Computed values

Ca2CrMoO6 (space group P21/c) | r²SCAN+U | total spin moment: 0.00 μB/formula unit
CeLa2O5 (space group C2/c) | DFT (r2SCAN) | total spin moment: 0.00 μB/formula unit
ScAsTe (space group P4/nmm) | DFT (PBE) | total spin moment: 0.00 μB/formula unit
V2WS2Se4 (space group Cm) | DFT (PBEsol) (remark: another spin order may be lower) | total spin moment: 1.20 μB/formula unit
V6WAl2 (space group P-31m) | DFT (r2SCAN) | total spin moment: 0.00 μB/formula unit
Zn2Hf4N3 (space group P63/mmc) | DFT (r2SCAN) | total spin moment: 0.00 μB/formula unit
Pb2K2Ge2O7 (space group P-3) | hybrid DFT (HSE06) | total spin moment: 0.00 μB/formula unit
Mn2SrC2 (space group I4/mmm) | DFT (PBEsol) (remark: doubtful: it relaxed to a cell whose proportions differ from the given one's by over 8%; other calculations of this phase find no net moment) | total spin moment: 1.57 μB/formula unit
AuCsSi2Br6 (space group Pa-3) | DFT (r2SCAN) | total spin moment: 0.00 μB/formula unit
GeRu2O6 (space group P4_2/mnm) | DFT (r2SCAN) | total spin moment: 0.00 μB/formula unit
BaHSBr (space group Cm) | r²SCAN+rVV10 | total spin moment: 0.00 μB/formula unit
Cu2Na4O3 (space group Cmcm) | r²SCAN+U | total spin moment: 0.00 μB/formula unit
Fr2ThF7 (space group C2/c) | DFT (r2SCAN) | total spin moment: 1.0 μB/formula unit
calcite-type SrCO3 (space group R-3c) | DFT (r2SCAN) | total spin moment: 0.00 μB/formula unit
CsSbS2 (space group P2_1/c) | DFT (r2SCAN) | total spin moment: 0.00 μB/formula unit
InScO (space group R-3m) | vdW-DF3-opt2 | total spin moment: 0.00 μB/formula unit
V4NaO10 (space group C2/m) | PBE+U (remark: another spin order may be lower) | total spin moment: 1.01 μB/formula unit
MgAu2GeS4 (space group P-42c) | DFT (r2SCAN) | total spin moment: 0.00 μB/formula unit
AgCrS2 (space group Fd-3m) | DFT (r2SCAN) | total spin moment: 3.0 μB/formula unit
HfCrNi6 (space group Pmm2) | DFT (PBEsol) | total spin moment: 0.00 μB/formula unit
Ga2Pt2Mg3Ca (space group P3m1) | DFT (PBEsol) | total spin moment: 0.00 μB/formula unit
B2As (space group C2/m) | r²SCAN+rVV10 | total spin moment: 0.00 μB/formula unit
Ti4SbN4 (space group I4/mmm) | DFT (r2SCAN) | total spin moment: 0.00 μB/formula unit
VMnO4 (space group P2_1/c) | WC | total spin moment: 4.00 μB/formula unit
GaOF (space group Pmmn) | r²SCAN+rVV10 | total spin moment: 0.00 μB/formula unit
Sn7Co8Sc7 (space group R3) | DFT (r2SCAN) | total spin moment: 0.00 μB/formula unit
V4C3 (space group Cmmm) | DFT (r2SCAN) | total spin moment: 0.00 μB/formula unit
InPd6Mn (space group I4mm) | DFT (r2SCAN) (remark: other calculations of this phase find no net moment) | total spin moment: 5.02 μB/formula unit
Cr2Sr5SbO10 (space group I4/mmm) | PBE+U | total spin moment: 0.00 μB/formula unit
Ni4Nb5P4 (space group I4/m) | DFT (PBE) | total spin moment: 0.00 μB/formula unit
4H-SiC (space group P63mc) | r²SCAN+rVV10 | total spin moment: 0.00 μB/formula unit
MoSrBa2O6 (space group P2_1/c) | DFT (r2SCAN) | total spin moment: 0.00 μB/formula unit